Calculated properties

I4/mcm AgAuF4(100) on Fm-3m MgSe(100) by r2SCAN+rVV10 with HSE06 band edges -> Ev(AgAuF₄) - Ev(MgSe) -1.03 eV, Ec(AgAuF₄) - Ec(MgSe) -1.27 eV
SrZn₂As₂ (0001)/Ge₂As₂Te₅ (0001) heterojunction by r2SCAN+rVV10 with HSE06 band edges -> Ev(SrZn₂As₂) - Ev(Ge₂As₂Te₅) 0.338 eV, Ec(SrZn₂As₂) - Ec(Ge₂As₂Te₅) 0.973 eV
sodium magnesium fluoride (101)/CZTS (001) heterojunction, fit 3 by r2SCAN+rVV10 with HSE06 band edges -> Ev(NaMgF₃) - Ev(Cu₂ZnSnS₄) -4.61 eV, Ec(NaMgF₃) - Ec(Cu₂ZnSnS₄) 3.67 eV
Mg₂NF (101)/zinc oxide (101̄0) heterojunction by r2SCAN+rVV10 with HSE06 band edges -> Ev(Mg₂NF) - Ev(ZnO) 0.830 eV, Ec(Mg₂NF) - Ec(ZnO) 1.98 eV
calcium orthogermanate (100)/RbPrSe₂ (101̄1) heterojunction by r2SCAN+rVV10 with HSE06 band edges (remark: 4f levels left out) -> Ev(Ca₂GeO₄) - Ev(RbPrSe₂) -2.21 eV, Ec(Ca₂GeO₄) - Ec(RbPrSe₂) 0.73 eV
scandium fluoride (110)/barium stannate (110) heterojunction, fit 2 by r2SCAN+rVV10 with HSE06 band edges -> Ev(ScF₃) - Ev(BaSnO₃) -3.17 eV, Ec(ScF₃) - Ec(BaSnO₃) 3.04 eV
tellurium (101̄0)/aluminum tetraoxycarbide (010) heterojunction by r2SCAN+rVV10 with HSE06 band edges -> Ev(Te) - Ev(Al₄CO₄) 2.47 eV, Ec(Te) - Ec(Al₄CO₄) -2.32 eV
potassium antimonide (0001)/boron arsenide (111)B heterojunction by r2SCAN+rVV10 with HSE06 band edges -> Ev(K₃Sb) - Ev(BAs) -0.31 eV, Ec(K₃Sb) - Ec(BAs) -1.20 eV
cadmium silicon arsenide (110)/AlGaAs₂ (112) [zincblende (110)] heterojunction, fit 3 by hybrid DFT (HSE06) (remark: not checked against measurements) -> Ev(CdSiAs₂) - Ev(AlGaAs₂) 0.08 eV, Ec(CdSiAs₂) - Ec(AlGaAs₂) -0.22 eV
arsenic telluride (100)/barium oxide (100) heterojunction by r2SCAN+rVV10 with HSE06 band edges -> Ev(As₂Te₃) - Ev(BaO) 0.709 eV, Ec(As₂Te₃) - Ec(BaO) -1.85 eV
F-43m BeS(111)B on P63/mmc WSe2(0001) by r2SCAN+rVV10 with HSE06 band edges -> Ev(BeS) - Ev(WSe₂) -0.251 eV, Ec(BeS) - Ec(WSe₂) 2.41 eV
Ba₂ZnSb₂ (010)/LiC (011) heterojunction by r2SCAN+rVV10 with HSE06 band edges -> Ev(Ba₂ZnSb₂) - Ev(LiC) 3.57 eV, Ec(Ba₂ZnSb₂) - Ec(LiC) -0.463 eV